Simulation summary

formula  symmetry  method  result
Mg2Zr2Cd  I4/mmm  MACE-MPA-0 (machine-learned potential)  unit cell volume (10 atoms) 218.8 Å³; volume per atom 21.88 Å³
MgCdRh₈Zn₄Ge₂  I4/mmm, tetragonal  r2SCAN meta-GGA  unit cell volume 443.9 Å³; number of formula units Z 2
Rb₂CdF₂Br₂  I4/mmm, tetragonal  r2SCAN+D3(BJ)  unit cell volume (14 atoms) 348.6 Å³
Heusler Ni2TiGa  Fm-3m  PET-OMat (a learned potential that was trained on PBE), at its own relaxed structure and not DFT's  unit cell volume (16 atoms) 203.5 Å³
Pd₉Zn₂Bi  P4/mmm, tetragonal  r2SCAN meta-GGA  unit cell volume 185.2 Å³; number of atoms in the cell 12; volume per atom 15.43 Å³
johannsenite (CaMnSi₂O₆)  -  r2SCAN+U+rVV10  unit cell volume (40 atoms) 457.2 Å³
Mg₃Pt₅  Pbam, orthorhombic  r2SCAN meta-GGA  unit cell volume 245.6 Å³; number of formula units Z 2
CrSeS  P3m1, trigonal  DFT-LDA  unit cell volume (3 atoms) 50.73 Å³